Computed values

Q: What does r2SCAN+rVV10 shifted to the HSE06 gap give for trigonal Fr1 H3 Rb2 (P3̄m1, No. 164)?
A: The static index of refraction (electronic only) is 1.69, the optical permittivity ε_opt is 2.87, the n(589 nm) is 1.76, the Δn(λ → ∞) is 0.003, the birefringence at 589 nm is 0.006 and the Abbe coefficient is 14.